Calculations on CaAu2AgZn2 in P-3m1 with GGA-PBEsol yield a volume of the conventional unit cell (6 atoms) of 110.8 Å³. With MACE-MPA-0+D3(BJ) (machine-learned potential), we obtain for RbCdIrBr5Cl in P1 a volume of the conventional unit cell of 300.2 Å³, a number of formula units Z of 1 and a volume per atom of 33.35 Å³. With r²SCAN, we obtain for rhombohedral B2Ga2Al3As7 in #160 a volume of the conventional unit cell (hexagonal axes, Z = 3) of 852.1 Å³. Calculations on hexagonal hafnium tungsten nitride HfWN2 in #174 with GGA-PBEsol yield a volume of the conventional unit cell of 136.1 Å³ and a number of formula units Z of 3. Calculations on orthorhombic strontium cadmium phosphide Sr2CdP2 in #36 with optB88-vdW yield a volume of the conventional unit cell (Z = 4) of 548.2 Å³. Calculations on wurtzite ZnTe in P63mc with GGA-PBEsol yield a volume of the conventional unit cell (Z = 2) of 111.8 Å³. Calculations on monoclinic La2Al2TeSe3 in #6 with PET-OMAD-S (machine-learned potential) yield a volume of the conventional unit cell of 199.1 Å³ and a number of formula units Z of 1. Calculations on monoclinic tungsten nickel phosphide W3NiP4 in #6 with r²SCAN yield a volume of the conventional unit cell (Z = 1) of 112.6 Å³.